- RhCo₃Zn₄ (#123): PBEsol transverse speed of sound in a polycrystal 2.695 km/s, elastic Debye temperature 394.5 K
- scandium oxysulfide (#71): PBEsol transverse speed of sound in a polycrystal 3.994 km/s, elastic Debye temperature 534.7 K
- Cd₃HgZn₂TeSe₅ (#8): PET-OMat-S (machine-learned potential) transverse speed of sound in a polycrystal 1.755 km/s, elastic Debye temperature 190.9 K
- ordered WSi₀.₂₅Ge₁.₇₅ (#44): PET-OMAD-S (machine-learned potential) transverse speed of sound in a polycrystal 3.446 km/s, elastic Debye temperature 462.3 K
- SrCa₂PbTe₃Se (#6): PET-MAD-S 1.6 (machine-learned potential) transverse speed of sound in a polycrystal 2.132 km/s, elastic Debye temperature 219.9 K
- Cs₃TlIn₂O₆ (#12): MACE-MPA-0+D3(BJ) (machine-learned potential) transverse speed of sound in a polycrystal 2.252 km/s, elastic Debye temperature 287.4 K
- CuAgHgGeSe₃Te (#1): PET-OMAD-S (machine-learned potential) transverse speed of sound in a polycrystal 1.524 km/s, elastic Debye temperature 173.8 K
- Pt₃SiGe (#63): PET-OMat-S (machine-learned potential) transverse speed of sound in a polycrystal 1.934 km/s, elastic Debye temperature 257.7 K